{"formula": "Sr2Bi2O5", "sg": "P21/m", "case": "(100) surface, ending in O over Bi", "xc": "r²SCAN", "azimuthally averaged tensile surface stress [N/m]": 0.4}
{"formula": "WPt2Co", "sg": "Ama2, orthorhombic", "xc": "HSE", "DOS within ~0.4 eV of E_F [states/eV per atom]": 0.455, "spin polarization near the Fermi level [%]": 14.74, "maximum site-projected spin moment [μB]": 2.171}